DFT results

K2MnS2 (No. 72) by r2SCAN+rVV10 → vib. entropy (50 K) 20.5 J/(mol K), vib. entropy (100 K) 62.5 J/(mol K), vib. entropy (200 K) 129.5 J/(mol K), vib. entropy (298 K) 175.0 J/(mol K), vib. entropy (600 K) 259.5 J/(mol K), vib. entropy (1000 K) 322.5 J/(mol K)
Mg2NiAg (Fm-3m) by DFT (r2SCAN) → lowest optical phonon frequency at Γ (imaginary shown as negative) 108.7 cm-1, average linear CTE at 300 K 17.97 ppm/K, Grüneisen constant γ at 300 K 1.826, C_p(300 K) 96.96 J/(mol K), absolute entropy at 298.15 K 135.04 J/(mol K)
HfZrGe2O8 (No. 82) by DFT-PBEsol → ⟨ε_∞⟩ 4.823, average linear CTE at 300 K 4.398 ppm/K, Grüneisen constant γ at 300 K 1.031, C_p(300 K) 217.6 J/(mol K), absolute entropy at 298.15 K 197.6 J/(mol K), direction-averaged n(0) 2.196
Co6CuAg (No. 25), at p = 7.5 GPa by PBEsol+DMFT → Sommerfeld parameter γ 239.68 mJ/(mol K²)
Ca3Sn (P63/m) by DFT (r2SCAN) → E_above_hull 48 meV/atom, energy of cohesion 2.90 eV atom⁻¹, total density of states (TDOS) at E_F 0.30 per eV per atom, unrenormalised electronic heat capacity coefficient 2.80 mJ/(mol K²), crystal density 3.13 g cm⁻³, E_form (SOC) -0.527 eV atom⁻¹
HfZrCSb (P-3m1) by DFT (r2SCAN) → E_above_hull 83 meV/atom, energy of cohesion 6.42 eV atom⁻¹, total density of states (TDOS) at E_F 0.46 per eV per atom, unrenormalised electronic heat capacity coefficient 4.32 mJ/(mol K²), crystal density 9.47 g cm⁻³, E_form (SOC) -0.867 eV atom⁻¹
Sr2BiFeO6 (No. 14) by r2SCAN+U → C_V at 50 K 40 J/(mol K), C_V at 100 K 102 J/(mol K), C_V at 200 K 176 J/(mol K), C_V at 298 K 208 J/(mol K), C_V at 600 K 237 J/(mol K), C_V at 1000 K 245 J/(mol K)
beta-CoGa by PBEsol+DMFT → Sommerfeld parameter γ 3.738 mJ/(mol K²)
NdAg2Ge2 (No. 139) by r2SCAN, quasi-harmonic to first order, at constant pressure, with the electrons' part, if any → C_P (r²SCAN, T = 300 K) 125.0 J/(mol K)
Ti2Au3 (P4/nmm) by DFT (r2SCAN) → E_above_hull 8 meV/atom, energy of cohesion 4.40 eV atom⁻¹, total density of states (TDOS) at E_F 0.43 per eV per atom, unrenormalised electronic heat capacity coefficient 5.00 mJ/(mol K²), crystal density 13.53 g cm⁻³, E_form (SOC) -0.507 eV atom⁻¹
Ba3ZnRu2O9 (No. 164) by DFT (r2SCAN) → vib. entropy (50 K) 22 J/(mol K), vib. entropy (100 K) 92 J/(mol K), vib. entropy (200 K) 232 J/(mol K), vib. entropy (298 K) 346 J/(mol K), vib. entropy (600 K) 580 J/(mol K), vib. entropy (1000 K) 765 J/(mol K)
CaAg2CuF8 (No. 82) by PBEsol+DMFT → Sommerfeld parameter γ 38.02 mJ/(mol K²)
Nb4W3Mo (No. 47) by DFT (r2SCAN) → E_above_hull 22 meV/atom, energy of cohesion 6.96 eV atom⁻¹, total density of states (TDOS) at E_F 0.58 per eV per atom, unrenormalised electronic heat capacity coefficient 10.88 mJ/(mol K²), crystal density 12.61 g cm⁻³, E_form (SOC) -0.047 eV atom⁻¹
Au4SnSb3 (No. 44) by DFT (r2SCAN) → E_above_hull 39 meV/atom, energy of cohesion 3.10 eV atom⁻¹, total density of states (TDOS) at E_F 0.37 per eV per atom, unrenormalised electronic heat capacity coefficient 6.88 mJ/(mol K²), crystal density 11.18 g cm⁻³, E_form (SOC) -0.032 eV atom⁻¹
Ti4C3Bi (R-3m) by PBEsol+DMFT → Sommerfeld parameter γ 19.216 mJ/(mol K²)
Sc2HfCo (No. 62) by DFT (r2SCAN) → E_above_hull 94 meV/atom, energy of cohesion 4.90 eV atom⁻¹, total density of states (TDOS) at E_F 0.97 per eV per atom, unrenormalised electronic heat capacity coefficient 9.12 mJ/(mol K²), crystal density 6.84 g cm⁻³, E_form (SOC) -0.116 eV atom⁻¹
Zr14N19 (No. 12) by r2SCAN, harmonic, at constant volume → constant-volume heat capacity at 298 K (r2SCAN, harmonic approximation) 624 J/(mol K)
Ce2C2Cl (No. 15) by DFT (r2SCAN) → energy of cohesion 6.03 eV atom⁻¹, total density of states (TDOS) at E_F 0.49 per eV per atom, unrenormalised electronic heat capacity coefficient 5.80 mJ/(mol K²), crystal density 5.74 g cm⁻³
Ra2MnCl6 (No. 14) by r2SCAN+U+rVV10 → C_V at 50 K 90.9 J/(mol K), C_V at 100 K 163.8 J/(mol K), C_V at 200 K 205.2 J/(mol K), C_V at 298 K 216.0 J/(mol K), C_V at 600 K 222.3 J/(mol K), C_V at 1000 K 224.1 J/(mol K)
Nb4Ni4Si7 (I4/mmm) by r2SCAN, quasi-harmonic to first order, at constant pressure, with the electrons' part, if any → C_P (r²SCAN, T = 300 K) 336 J/(mol K)
Y3Co4B4N3 (No. 139) by DFT (r2SCAN) → E_above_hull 34 meV/atom, energy of cohesion 6.02 eV atom⁻¹, total density of states (TDOS) at E_F 0.22 per eV per atom, unrenormalised electronic heat capacity coefficient 7.3 mJ/(mol K²), crystal density 6.47 g cm⁻³
MnAl2SeS3 (No. 1) by DFT (r2SCAN) → C_V at 50 K 37.1 J/(mol K), C_V at 100 K 81.2 J/(mol K), C_V at 200 K 131.6 J/(mol K), C_V at 298 K 151.9 J/(mol K), C_V at 600 K 168.0 J/(mol K), C_V at 1000 K 172.2 J/(mol K)
Ti3PtC (Cmcm) by DFT (r2SCAN) → E_above_hull 34 meV/atom, energy of cohesion 6.37 eV atom⁻¹, total density of states (TDOS) at E_F 0.49 per eV per atom, unrenormalised electronic heat capacity coefficient 5.75 mJ/(mol K²), crystal density 8.25 g cm⁻³, E_form (SOC) -0.904 eV atom⁻¹
TaNbPd (P4/nmm) by PBEsol+DMFT → Sommerfeld parameter γ 5.478 mJ/(mol K²)
NbIrP (No. 62) by DFT (r2SCAN) → E_above_hull 71 meV/atom, energy of cohesion 6.48 eV atom⁻¹, total density of states (TDOS) at E_F 0.32 per eV per atom, unrenormalised electronic heat capacity coefficient 2.28 mJ/(mol K²), crystal density 12.13 g cm⁻³, E_form (SOC) -0.821 eV atom⁻¹
Co4GeSi (No. 123) by PBEsol+DMFT → Sommerfeld parameter γ 37.284 mJ/(mol K²)
Pd2AuZn2 (No. 127) by DFT (r2SCAN) → E_above_hull 84 meV/atom, energy of cohesion 3.31 eV atom⁻¹, total density of states (TDOS) at E_F 0.28 per eV per atom, unrenormalised electronic heat capacity coefficient 3.35 mJ/(mol K²), crystal density 11.94 g cm⁻³, E_form (SOC) -0.395 eV atom⁻¹
TaPdCuIn (No. 216) by PBEsol+DMFT → Sommerfeld parameter γ 4.212 mJ/(mol K²)
V4Ir5Ga (No. 123) by DFT (r2SCAN) → E_above_hull 31 meV/atom, energy of cohesion 6.27 eV atom⁻¹, total density of states (TDOS) at E_F 0.61 per eV per atom, unrenormalised electronic heat capacity coefficient 14.4 mJ/(mol K²), crystal density 14.89 g cm⁻³, E_form (SOC) -0.547 eV atom⁻¹
NiAgIn (Cmcm) by DFT (r2SCAN) → E_above_hull 105 meV/atom, energy of cohesion 3.35 eV atom⁻¹, total density of states (TDOS) at E_F 0.46 per eV per atom, unrenormalised electronic heat capacity coefficient 3.24 mJ/(mol K²), crystal density 9.72 g cm⁻³
Pt2Te (No. 194) by DFT (r2SCAN) → C_V at 50 K 34.5 J/(mol K), C_V at 100 K 59.1 J/(mol K), C_V at 200 K 70.2 J/(mol K), C_V at 298 K 72.6 J/(mol K), C_V at 600 K 74.4 J/(mol K), C_V at 1000 K 74.7 J/(mol K)
MgRuGa2 (P21/c), (010) surface, 11.1 Å film by PBEsol+DMFT → Sommerfeld parameter γ 7.456 mJ/(mol K²)